At the r2SCAN+rVV10 level, SnI2 (P-3m1) shows a unit-cell volume (Z = 1) of 121.9 Å³ and a volume per atom of 40.63 Å³.